DFT results

- CrVO4-type iron orthovanadate: DFT-r2SCAN share of O p in the valence edge 67 %